First-principles data

compound & symmetry & functional & result \\
\hline
Cs2LaInCl6 & Fm-3m & DFT-r2SCAN & conventional cell volume (Z = 4) 1559 Å³ \\
In2AlAs3 & P3m1 & SevenNet-l3i5+D3(BJ) (machine-learned potential) & conventional cell volume 159.9 Å³; number of atoms in the cell 6; volume per atom 26.64 Å³ \\
Ti2Nb2Cu3 & P3m1, #156 & PET-MAD-S 1.6 (machine-learned potential) & conventional cell volume 103.1 Å³; number of atoms in the cell 7 \\
Sc2TaVO8 & I-4, #82 & DFT-PBEsol & conventional cell volume 253.9 Å³; number of atoms in the cell 24 \\